Computed values

According to r²SCAN, intermetallic Ta6MnGa2 (P-62m, #189) has an interband ε2 averaged over 800–2500 nm of 34.
At the r²SCAN level, intermetallic Mo2IrPt (Pmm2, #25) shows an interband ε2 averaged over 800–2500 nm of 39.